Calculated properties

| formula | space group | theory | result |
|---|---|---|---|
| La3SbTe3 | P2_13 | DFT-HSE06 | calculated least direct gap 1.10 eV |
| BiAs3S6 | P2_1/m | DFT-HSE06 | calculated least direct gap 1.53 eV; calculated band gap with spin-orbit coupling 1.29 eV; calculated least direct gap with spin-orbit coupling 1.43 eV |
| Bi3LuO4Cl4 | Amm2 | DFT-HSE06 | calculated least direct gap 3.85 eV; calculated band gap with spin-orbit coupling 3.40 eV; calculated least direct gap with spin-orbit coupling 3.40 eV |
| C12H28BrN | I-4 | DFT-HSE06 | calculated least direct gap 5.53 eV; calculated band gap with spin-orbit coupling 5.41 eV; calculated least direct gap with spin-orbit coupling 5.42 eV |
| C6H8Cu2I2N2 | P-1 | DFT-HSE06 | calculated least direct gap 3.01 eV; calculated band gap with spin-orbit coupling 2.85 eV; calculated least direct gap with spin-orbit coupling 2.94 eV |
| Cd3(CO3)(SeO3)(OH)2 | Pnma | r2SCAN+rVV10 | calculated least direct gap 3.72 eV |
| vanadium(II) phosphate | P-1 | DFT-HSE06 | calculated least direct gap 3.26 eV |
| C10H14O | Cmc21 | DFT-HSE06 | calculated least direct gap 5.18 eV; calculated band gap with spin-orbit coupling 5.18 eV |
| Ra3PbSe4 (radium lead selenide) | Cmmm | DFT-HSE06 | calculated least direct gap 2.83 eV; calculated band gap with spin-orbit coupling 2.38 eV; calculated least direct gap with spin-orbit coupling 2.40 eV |
| CsO8 | Immm | DFT-HSE06 | calculated least direct gap 1.50 eV |
| LiOsCl6 (lithium osmium chloride) | C2/m | DFT-HSE06 | calculated least direct gap 1.86 eV |
| MnFeBr4 | C2/m | r2SCAN+U+rVV10 | calculated least direct gap 2.56 eV |